{"formula": "glassy (Al2O3)0.74(B2O3)0.26", "xc": "r2SCAN+rVV10", "remark": "a learned potential made the glass; this method failed its lab check; its conductivities tend to be low", "Allen–Feldman thermal conductivity κ_AF at T = 600 K [W/m-K]": 1.54}
{"formula": "LiBa2CuAs2", "sg": "P-6m2", "xc": "N12", "formation enthalpy [eV atom⁻¹]": -0.72}
{"formula": "Na2CuAs", "sg": "Cmcm", "case": "(100) surface", "xc": "DFT (r2SCAN)", "surface ionization potential [eV]": 2.40}
{"formula": "bixbyite In2O3", "sg": "Ia-3", "case": "(F_i–H_i) defect complex", "xc": "hybrid DFT (HSE06)", "trap level E_t − E_v (+/0) [eV]": 0.29, "trap depth E_c − E_t (+/0) [eV]": 2.31}
{"formula": "α-Li2O(111)/hexagonal ZnO(0001)A stack", "xc": "r2SCAN+rVV10 with HSE06 band edges", "valence-band edge of Li2O above that of ZnO [eV]": -0.757, "conduction-band edge of Li2O above that of ZnO [eV]": 3.39}
{"formula": "TlYIn2Cl6", "sg": "P21/c", "xc": "r2SCAN+rVV10", "⟨q_Bader⟩(Tl) [e]": 0.76, "⟨q_Bader⟩(Y) [e]": 2.17, "⟨q_Bader⟩(In) [e]": 0.81, "⟨q_Bader⟩(Cl) [e]": -0.76}
{"formula": "Heusler UNi2Sn", "xc": "hybrid DFT (HSE06)", "calculated VBM–CBM gap [eV]": 0.00}
{"formula": "bcc Ra", "xc": "DFT (r2SCAN)", "partial DOS of Ra 6d states at E_F per eV and Ra atom": 0.91}
{"formula": "Mg4SnGe", "sg": "R-3m", "case": "T = 600 K", "xc": "DFT (r2SCAN)", "median free path ℓ of the phonons that carry heat [nm]": 11, "median phonon group velocity (heat-carrying modes) [km/s]": 2.6, "κ-weighted median phonon relaxation time [ps]": 4.2}
{"formula": "olivine-type Mg2SnS4", "case": "V_Sn defect", "xc": "r2SCAN with HSE06 band edges", "remark": "further charges may be stable", "unpaired-spin count for q = +2": 0.00, "unpaired-spin count for q = 0": 0.00, "unpaired-spin count for q = -2": 0.00, "unpaired-spin count for q = -3": 1, "unpaired-spin count for q = -4": 0.00}
{"formula": "Fe4Ir2GaGe", "sg": "P-4m2", "xc": "hybrid DFT (HSE06)", "formation enthalpy [eV atom⁻¹]": -0.33}
{"formula": "LaMnSi", "sg": "P4/nmm", "case": "using the LaMnGe cell parameters", "xc": "DFT (r2SCAN)", "remark": "doubtful: it relaxed to a cell whose proportions differ from the given one's by over 8%", "softest optical mode frequency at q = 0 (negative if unstable) [1/cm]": 99.24}